{"compound": "Cs2Sn2STe2", "space_group": "C2/m", "method": "r²SCAN", "unit-cell volume [Å³]": 584.3, "number of formula units Z": 2, "volume per atom [Å³]": 41.73}
{"compound": "SrSbO3", "space_group": "C2/m", "method": "SevenNet-l3i5 (machine-learned potential)", "unit-cell volume [Å³]": 295.6, "number of formula units Z": 4}
{"compound": "CoFe", "space_group": "P-6m2", "method": "MEAM (force field)", "unit-cell volume [Å³]": 22.87, "number of formula units Z": 1}
{"compound": "spinel CdAl2O4", "method": "SevenNet-l3i5 (machine-learned potential)", "unit-cell volume [Å³]": 608.2, "number of formula units Z": 8}